Calculated properties

SbTe [P-3m1, No. 164] by vdW-DF-cx → volume of the conventional unit cell 378.8 Å³, number of atoms in the cell 12
GaHgTiMg [Pmmm, No. 47] by DFT-PBEsol → volume of the conventional unit cell (4 atoms) 69.64 Å³
La2Te2S [Pnma, No. 62] by r2SCAN+rVV10 → volume of the conventional unit cell 614.8 Å³, number of formula units Z 4, volume per atom 30.74 Å³
ferrous telluride [P63/mmc, No. 194] by DFT-PBEsol → volume of the conventional unit cell 69.44 Å³, number of formula units Z 2, volume per atom 17.36 Å³
La2Mg16In [R3m] by DFT (r2SCAN) → volume of the conventional unit cell (hexagonal axes) 1401 Å³, number of formula units Z 3
Sc2CuTlSe4 [R3m, No. 160] by DFT (r2SCAN) → volume of the conventional unit cell (hexagonal axes) 570.0 Å³, number of formula units Z 3
ordered Al0.5In0.5N [P-4m2, No. 115] by DFT-PBE → volume of the conventional unit cell 52.46 Å³, number of atoms in the cell 4, volume per atom 13.11 Å³
Ni2TbP2 [I4/mmm, No. 139] by DFT (r2SCAN) → volume of the conventional unit cell (10 atoms) 139.4 Å³, volume per atom 13.94 Å³
zinc-blende ZnS [F-43m, No. 216] by Stillinger-Weber (force field) → volume of the conventional unit cell 158.0 Å³, number of atoms in the cell 8
GaSr2SiAs [P21/m, No. 11] by DFT-PBEsol → volume of the conventional unit cell 281.5 Å³, number of atoms in the cell 10
SnBaOI2 [C2/m, No. 12] by r2SCAN+rVV10 → volume of the conventional unit cell (20 atoms) 654.6 Å³
MoCd6 [Fm-3m] by DFT-PBEsol → volume of the conventional unit cell 586.1 Å³, number of formula units Z 4
lithium aluminum disulfide [P3m1, No. 156] by DFT (r2SCAN) → volume of the conventional unit cell 68.92 Å³, number of formula units Z 1
HgMgSeTe [R3m, No. 160] by PET-OMAD-S (machine-learned potential) → volume of the conventional unit cell (hexagonal axes) 365.9 Å³, number of formula units Z 3, volume per atom 30.49 Å³
SnGe [Imm2] by DFT (r2SCAN) → volume of the conventional unit cell 577.4 Å³, number of formula units Z 10
V4N [Pm-3m, No. 221] by PET-OMAD-S (machine-learned potential) → volume of the conventional unit cell 58.32 Å³, number of atoms in the cell 5, volume per atom 11.66 Å³
H5O2F [P21] by r2SCAN+rVV10 → volume of the conventional unit cell 147.2 Å³, number of atoms in the cell 16, volume per atom 9.200 Å³
TiNbC [Pmmn, No. 59] by DFT-PBEsol → volume of the conventional unit cell 79.46 Å³, number of atoms in the cell 6, volume per atom 13.24 Å³
PtPd3Li4 [P-6m2, No. 187] by DFT (r2SCAN) → volume of the conventional unit cell 109.3 Å³, number of formula units Z 1, volume per atom 13.66 Å³
RhNiMgIn [Pmmm] by hybrid DFT (HSE06) → volume of the conventional unit cell (4 atoms) 59.97 Å³
Be2CaBa3N4 [Amm2, No. 38] by LAK → volume of the conventional unit cell 393.3 Å³, number of formula units Z 2
RhLiAg2H6 [P-3m1, No. 164] by DFT (LDA) → volume of the conventional unit cell 113.1 Å³, number of atoms in the cell 10, volume per atom 11.31 Å³
C14H11NO2 [P-1, No. 2] by r2SCAN+rVV10 → volume of the conventional unit cell (Z = 2) 518.6 Å³
K4AuI2Cl [P-1] by PET-MAD-S 1.6 (machine-learned potential) → volume of the conventional unit cell (Z = 2) 626.4 Å³
RhMoV6 [Cmmm, No. 65] by PET-MAD-S 1.6 (machine-learned potential) → volume of the conventional unit cell 216.8 Å³, number of formula units Z 2
Ru2MoZr3Si3 [Amm2, No. 38] by HSEsol → volume of the conventional unit cell (18 atoms) 280.4 Å³
antifluorite dilithium telluride by DFT-PBEsol → volume of the conventional unit cell (12 atoms) 268.0 Å³, volume per atom 22.33 Å³
ThLa3 [I4/mmm, No. 139] by DFT-PBEsol → volume of the conventional unit cell (16 atoms) 518.7 Å³
TaTi2ScN4 [I4/mmm, No. 139] by DFT (r2SCAN) → volume of the conventional unit cell (16 atoms) 162.6 Å³
Re4Hf9Si [P63/mmc, No. 194] by DFT (r2SCAN) → volume of the conventional unit cell 545.4 Å³, number of formula units Z 2, volume per atom 19.48 Å³
stannite Cu2CdSiTe4 [I-42m] by sX-LDA → volume of the conventional unit cell (16 atoms) 440.7 Å³
rock-salt stannous sulfide by SevenNet-0 (machine-learned potential) → volume of the conventional unit cell (8 atoms) 200.2 Å³